Simulation summary

* Ca3Pd2Sb3 [Cmcm]: r²SCAN unit cell volume (32 atoms) 785.3 Å³, volume per atom 24.54 Å³
* Ti2TaAlIr4Co8 [Fmm2]: r²SCAN unit cell volume 816.6 Å³, number of formula units Z 4